Computed values

With DFT (r2SCAN), we obtain for L10 NiPt a net spin moment of 0.65 μB/atom. Experiment gives NiPt (disordered, Fm-3m) a saturation moment per atom of 0.25 μB (disordered, vibrating sample magnetometer).
Calculations on tetragonal SrZnSi (I41md) with DFT (r2SCAN) yield a net spin moment of 0.00 μB/atom.
With r2SCAN+U, we obtain for monoclinic Tl2BiFeO6 (C2/c) a net spin moment of 0.00 μB/atom.
Calculations on ZnSi3C2N2 (Pmn21) with r2SCANh yield a net spin moment of 0.00 μB/atom.
Calculations on cubic Ba2TiFeO6 (Fm-3m) with BEEF-vdW yield a net spin moment of 0.40 μB/atom.
With hybrid DFT (HSE06), we obtain for orthorhombic Sr2Zn3O5 (Immm) a net spin moment of 0.00 μB/atom.
With r2SCAN+U+rVV10, we obtain for monoclinic Tl2MnUCl8 (P2/m) a net spin moment of 0.58 μB/atom.
Calculations on D03-ordered triiron aluminide (+2% (001) biaxial strain, out-of-plane dimension fixed) with hybrid DFT (HSE06) yield a net spin moment of 2.11 μB/atom. Experiment gives unstrained Fe3Al (Fm-3m) a saturation moment per atom of 1.3 μB.
Calculations on SrAl2Bi2 (R-3m) with HSE06+D3 yield a net spin moment of 0.00 μB/atom.
With r2SCAN+SOC, we obtain for triclinic C6H6Cl6FeO9Ru2 (P-1) a net spin moment of 0.13 μB/atom.
Calculations on tetragonal LiRh4Al3 (I4/mmm) with DFT (r2SCAN) yield a net spin moment of 0.00 μB/atom.
Calculations on rhombohedral UAu2Sn (R-3m) (+2.25% [1-100] uniaxial strain) with v2-sregTM yield a net spin moment of 0.00 μB/atom.
Calculations on orthorhombic CaFe2Al10 (Cmcm) with DFT (r2SCAN) yield a net spin moment of 0.14 μB/atom.
Calculations on monoclinic AgInBr5 (C2/c) with r2SCAN+rVV10 yield a net spin moment of 0.00 μB/atom.
Calculations on monoclinic Gd3Ta12SbO36 (Cm) with DFT (r2SCAN) (remark: the magnetic order is undecided) yield a net spin moment of 0.13 μB/atom.
Calculations on hexagonal Gd2O3 (P-3m1) (-2.4% biaxial strain in the (10-10) plane) with HISS yield a net spin moment of 2.80 μB/atom.